DFT results

| compound | symmetry | method | theoretical band gap [eV] |
|---|---|---|---|
| HgCd4S5 | R3m | HSE | 1.50 |